Computed values

PBEsol gives Pd4Au (C2/m) (remark: doubtful: it relaxed to a cell whose proportions differ from the given one's by over 8%) a unit cell volume of 150.5 Å³, a number of atoms in the cell of 10 and a volume per atom of 15.05 Å³.

PBEsol gives trigonal CuIF6 (No. 156) a unit cell volume of 428.1 Å³ and a number of formula units Z of 3.

PBE gives wurtzite SiGe a unit cell volume of 88.36 Å³ and a number of atoms in the cell of 4.

r²SCAN gives PdNiSi2 (Pmm2) a unit cell volume (4 atoms) of 51.21 Å³ and a volume per atom of 12.80 Å³.

r²SCAN+rVV10 gives triclinic GaSnO(BO3) (No. 1) a unit cell volume (7 atoms) of 97.30 Å³.

MACE-MPA-0 (machine-learned potential) predicts that Pb2ZrHfO6 (P4mm) has a unit cell volume of 148.8 Å³, a number of formula units Z of 1 and a volume per atom of 14.88 Å³.

r²SCAN predicts that monoclinic YCu11Ga (No. 12) has a unit cell volume (Z = 2) of 341.1 Å³ and a volume per atom of 13.12 Å³.

MS2 predicts that PtAuBi2 (P-3m1) has a unit cell volume (4 atoms) of 94.81 Å³.

r²SCAN+SOC gives Hf3TiRh2 (P4mm) a unit cell volume of 106.2 Å³ and a number of atoms in the cell of 6.

r²SCAN+rVV10 predicts that Ag4HgGe2S7 (Cc) has a unit cell volume of 1243 Å³ and a number of formula units Z of 4.

PBEsol predicts that rhombohedral MnFeTi2O6 (No. 146) has a unit cell volume (hexagonal axes) of 303.8 Å³ and a number of atoms in the cell of 30.

r²SCAN+rVV10 predicts that monoclinic Tl2U2ZrSe6 (No. 12) has a unit cell volume (22 atoms) of 668.4 Å³.